Calculated properties

Crystal	Symmetry	Functional	Result
BeSeO4	I-4	DFT (LDA)	unit cell volume (Z = 2) 148.7 Å³
ErIrSi3	I4mm, tetragonal	HSE12s	unit cell volume (10 atoms) 170.4 Å³; volume per atom 17.04 Å³
BaGaP2O8	C2/m, monoclinic	DFT-r2SCAN	unit cell volume (24 atoms) 324.7 Å³; volume per atom 13.53 Å³
CsNbS2	P-6m2, hexagonal	DFT-PBEsol	unit cell volume (4 atoms) 86.51 Å³